{"compound": "DyRu₂Ge₂", "space_group": "I4/mmm, tetragonal", "method": "r2SCAN", "bulk modulus B [GPa]": 149}
{"compound": "SrAu3Zn", "space_group": "I4mm", "method": "r2SCAN", "λ at the reflectance dip [nm]": 700, "reflectivity at the dip [%]": 65}
{"compound": "ordered Mg₀.₅Cd₀.₂₅Zn₀.₂₅Se", "space_group": "I-42m, tetragonal", "system": "Li(Mg), under the most favorable growth conditions for the defect", "method": "r2SCAN+rVV10 with HSE06 band edges", "remark": "further charges may be stable", "defect formation energy ΔH_D,q (q = +1, E_F = E_V) [eV]": 1.01, "defect formation energy ΔH_D,q (q = 0, E_F = E_V) [eV]": 0.97, "defect formation energy ΔH_D,q (q = -1, E_F = E_V) [eV]": 1.64}
{"compound": "MgAg₂Au₈", "space_group": "C2/m, monoclinic", "method": "r2SCAN", "λ at the reflectance dip [nm]": 420, "reflectivity at the dip [%]": 39}
{"compound": "Ba₄MgSi₂N₆", "space_group": "Fddd, orthorhombic", "system": "P(Si)", "method": "r2SCAN with HSE06 band edges", "ε(0/+1) − E_v [eV]": 2.53, "E_c − ε(0/+1) [eV]": 0.02}
{"compound": "barium tetragermanate (BaGe₄O₉)", "space_group": "P321, trigonal", "system": "mobile holes (h⁺)", "method": "r2SCAN with spin–orbit coupling", "thermoelectric power at 300 K and a carrier density of 1e+18 cm⁻³ [μV/K]": 780, "thermoelectric power at 300 K and a carrier density of 1e+19 cm⁻³ [μV/K]": 582, "thermoelectric power at 300 K and a carrier density of 1e+20 cm⁻³ [μV/K]": 383, "thermoelectric power at 300 K and a carrier density of 1e+21 cm⁻³ [μV/K]": 183}
{"compound": "Na3SmBr6", "space_group": "R-3", "system": "Br vacancy", "method": "r2SCAN+rVV10 with HSE06 band edges", "zero-phonon energy for hole capture at a centre of charge 0 [eV]": 4.33, "relaxation energy for hole capture in charge state 0 [eV]": 1.28, "mean phonon energy of the q → q + 1 hole-capture transition with q = 0 [meV]": 16, "lower-bound estimate of the Huang–Rhys parameter S for hole trapping in charge state 0": 78.7, "classical barrier height E_b for nonradiative h⁺ capture at q = 0 [eV]": 1.83, "luminescence peak if a centre of charge 0 captures a hole radiatively [eV]": 3.05}
{"compound": "NdPtGa(001) surface", "space_group": "Pnma, orthorhombic", "system": "top layer Ga, then Pt", "method": "r2SCAN", "E_vac − E_F [eV]": 4.1}
{"compound": "KU2Te6", "space_group": "Immm", "method": "PBEsol", "mass per unit volume [g/cm³]": 7.307, "mean nearest-neighbour (NN) spacing [Å]": 3.094, "cell parameter a [Å]": 4.156, "lattice constant b [Å]": 6.047, "cell parameter along the c axis [Å]": 23.16, "mean distance between the tellurium site and the 4 closest atoms [Å]": 3.075}
{"compound": "ZrNbSe₃Te", "space_group": "Pm, monoclinic", "system": "under biaxial strain of +3% in the (001) plane, other dimensions fixed", "method": "r2SCAN+rVV10", "computed energy gap [eV]": 0.0}
{"compound": "LaAg₂(011) surface", "space_group": "Imma, orthorhombic", "system": "top layer Ag, then LaAg", "method": "r2SCAN", "out-of-plane displacement of outer silver atoms (positive away from the slab centre) [Å]": -0.23}
{"compound": "BaNiCuP2", "space_group": "I-4m2", "method": "r2SCAN", "average Ba Bader charge [e]": 1.32, "average Ni Bader charge [e]": 0.15, "average Cu Bader charge [e]": 0.24, "average P Bader charge [e]": -0.86}
{"compound": "AuSn₃As₂", "space_group": "Immm, orthorhombic", "method": "r2SCAN", "C44 [GPa]": 12.1, "C55 [GPa]": 53.6, "C66 [GPa]": 19.6}
{"compound": "Ru₄CuAl₃", "space_group": "R-3m, rhombohedral", "method": "SevenNet-l3i5 (machine-learned potential)", "remark": "without LO-TO splitting", "ω_max(Γ) [cm⁻¹]": 296}
{"compound": "CoBiS", "space_group": "Pmn2₁, orthorhombic", "system": "(010) in-plane biaxial strain of +1.5%", "method": "r2SCAN", "lowest zone-center optical phonon frequency (negative if imaginary) [cm⁻¹]": 83.16}
{"compound": "Mg₂Ni₂Al₃", "space_group": "C2/m, monoclinic", "method": "r2SCAN", "reflectance (λ = 450 nm) [%]": 54, "reflectance (λ = 550 nm) [%]": 58, "reflectance (λ = 633 nm) [%]": 55, "reflectance (λ = 650 nm) [%]": 54}
{"compound": "InGa₂P₂As", "space_group": "I-4m2, tetragonal", "method": "vdW-DF3-opt2", "effective mass of electrons [m₀]": 0.04}
{"compound": "MgZn2Te3", "space_group": "Cc", "method": "r2SCAN", "mass per unit volume [g/cm³]": 4.92, "E_compound − E_competing phases [meV per atom]": 13, "atomization energy per atom [eV per atom]": 2.63}
{"compound": "MnIn₂Cl₄", "space_group": "Pbam, orthorhombic", "method": "r2SCAN+U+rVV10 shifted to the HSE06 gap", "computed absorption onset energy minus bandgap [eV]": 0.41, "energy at which direct absorption first reaches 10 per micrometre [eV]": 3.63, "589 nm absorption coefficient due to k-conserving transitions [per μm]": 0.055, "ideal PCE at 0.5 μm absorber thickness (direct transitions only) [%]": 13.3}
{"compound": "LaW₂B₆", "space_group": "Immm, orthorhombic", "method": "r2SCAN", "N(E_F) [per eV per atom]": 0.27}
{"compound": "LaHgTc₂O₈", "space_group": "P-3m1, trigonal", "method": "r2SCAN+rVV10", "remark": "has imaginary modes; may be too low, without LO-TO splitting", "maximum phonon frequency [cm⁻¹]": 956}
{"compound": "bismuth nickelate (BiNiO₃)", "space_group": "R3, rhombohedral", "method": "r2SCAN+U", "ħω_p [eV]": 1.18, "root mean square (RMS) electron velocity on the Fermi surface [×10⁵ m/s]": 2.07, "ρ·λ [×10⁻¹⁶ Ω m²]": 81.6, "minimum unscreened plasma frequency [eV]": 1.00, "maximum plasma energy ħω_p [eV]": 1.27, "resistivity scaling figure of merit ρλ for the best axis [×10⁻¹⁶ Ω m²]": 72.0}
{"compound": "Pd₃Pt₄Cu₂", "space_group": "C2/m, monoclinic", "method": "r2SCAN", "net spin moment [μ_B/atom]": 0.1}
{"compound": "amorphous cobalt-hafnium-iron (70 at.% Co, 18 at.% Hf and 12 at.% Fe)", "method": "r2SCAN", "remark": "a learned potential made the glass", "harmonic specific heat at 100 K [kJ/(kg K)]": 0.189, "harmonic specific heat at 150 K [kJ/(kg K)]": 0.243, "harmonic specific heat at 200 K [kJ/(kg K)]": 0.269, "harmonic specific heat at 250 K [kJ/(kg K)]": 0.283, "harmonic specific heat at 300 K [kJ/(kg K)]": 0.291, "harmonic specific heat at 400 K [kJ/(kg K)]": 0.300}